DFT results

Crystal & Space group & Functional & Remark & Result \\
\hline
orthorhombic Zr3AlN(001)/rhombohedral RbLuO2(0001) & - & r²SCAN+rVV10 with HSE06 band edges & this method failed a lab check: a barrier's change between two metals on one substrate & electron barrier 4.41 eV; hole barrier 0.75 eV \\
Li3Ni(CO3)(PO4) & P21/m, no. 11 & r²SCAN+U & - & field gradient Vzz (P) 0.79 ×10²¹ V/m²; field gradient's asymmetry (P) 0.79 \\
Ge3P4 & P-43m, no. 215 & r2SCAN & - & static dielectric constant 16 \\
tetragonal Ba2OTe(001)/hexagonal MgTe(10-10) & - & r²SCAN+rVV10 with HSE06 band edges & - & valence offset (film less substrate) 0.39 eV; conduction offset (film less substrate) -0.30 eV \\
Rh5Ru & P4/mmm, no. 123 & r2SCAN & - & volume 14 Å³/atom \\
cubic Pt(111)/cubic Li2O(111) interface & - & r²SCAN+rVV10 & this method failed a lab check: work of separation & work of separation 0.842 J/m² \\
Zn2Fe3VO8 & C2/m, no. 12 & r²SCAN+U and HSE06 & - & highest polar longitudinal frequency 668 cm-1 \\
monoclinic Ba2TiO4 & - & r2SCAN & - & rms displacement along one axis (O, 0 K) 6.8 pm; rms displacement along one axis (O, 300 K) 12.3 pm; rms displacement along one axis (Ti, 0 K) 4.0 pm; rms displacement along one axis (Ti, 300 K) 8.0 pm; rms displacement along one axis (Ba, 0 K) 3.9 pm; rms displacement along one axis (Ba, 300 K) 9.8 pm \\